DFT results

formula, space group, method, volume of the conventional unit cell (Z = 2) [Å³], volume per atom [Å³]
Al₃P₂As, No. 115, GFN1-xTB (tight binding), 257.5, 21.45